We ran DFT (PBEsol) on SrP4 (space group P21/c) and found that its unit-cell volume is 247.7 Å³ and its number of atoms in the cell is 10.